## Ba₃Se₂S (Immm), electrons
HSE06 with spin–orbit coupling results
thermoelectric power (TEP) at 900 K with doping of 1e+18 per cubic centimetre: -638 uV/K
thermoelectric power (TEP) at 900 K with doping of 1e+19 per cubic centimetre: -440 uV/K
thermoelectric power (TEP) at 900 K with doping of 1e+20 per cubic centimetre: -246 uV/K
thermoelectric power (TEP) at 900 K with doping of 1e+21 per cubic centimetre: -89 uV/K

## (100)-oriented FeN₂ surface (Pnnm), top layer N, then Fe
r²SCAN results
surface energy γ: 1.61 J m-2

## Mn₅GaSe₈ (F-43m)
r²SCAN results
E_form: -0.79 eV atom⁻¹

## Hf₂ZrNi₄Bi₄ (I-42m), electrons
r²SCAN with spin–orbit coupling results
remark: The undoped crystal's own electrons and holes change the coefficient by 10 μV/K or more up to 10¹⁸ per cm³ at 600 K and up to 10¹⁹ at 900 K, and the second set's often at heavier doping and lower temperature too. Those values hang on the gap, and on giving electrons and holes the same relaxation time. HSE06 gives these bands a gap of 0.63 eV
thermoelectric power (TEP) at 900 K with doping of 1e+18 per cubic centimetre: -152 uV/K
thermoelectric power (TEP) at 900 K with doping of 1e+19 per cubic centimetre: -325 uV/K
thermoelectric power (TEP) at 900 K with doping of 1e+20 per cubic centimetre: -322 uV/K
thermoelectric power (TEP) at 900 K with doping of 1e+21 per cubic centimetre: -151 uV/K

## Sr2Cu4Sb3As (P-4m2)
r²SCAN results
volumetric mass density: 6.73 g/cm³

## Li₄PtHfO₆ (C2)
r²SCAN shifted to the HSE06 gap results
refractive index in the long-wavelength limit: 2.07
high-frequency dielectric constant: 4.30
refractive index n (λ = 589 nm): 2.13
birefringence in the long-wavelength limit: 0.094
birefringence at 589 nm: 0.106
constringence: 28

## Pd₄Ag₃ (I4/mmm)
GGA-PBEsol results
wavenumber of the lowest-lying optical phonon at the Brillouin zone centre (negative if imaginary): 54.31 cm^-1

## KInBr4 (Pnna)
r²SCAN+rVV10 results
band gap pressure coefficient: -6.4 meV/GPa
computed dE_g/d ln V: 0.09 eV
computed V(∂Eg^dir/∂V): 0.09 eV
hydrostatic bulk modulus: 13.7 GPa

## HfMn₆Al₆ (Imm2)
r²SCAN results
avg. Bader charge (Hf): 1.41 e
avg. Bader charge (Mn): -0.71 e
avg. Bader charge (Al): 0.47 e

## GdS₂Br₂ (P-1)
r²SCAN+rVV10 shifted to the HSE06 gap results
index of refraction at 589 nm along a principal axis tilted 30° from b: 2.05
index of refraction at 589 nm along a principal axis tilted 26° from a: 2.21
refractive index (589 nm, 37° from c): 2.45

## Na₂YInO₄ (P2/m)
r²SCANh results
V/N: 13.0 Å3/atom

## NbRh₄Zn₃ (P4/mmm)
r²SCAN results
real permittivity ε′ at 633 nm: 12
ε2 at 633 nm: 24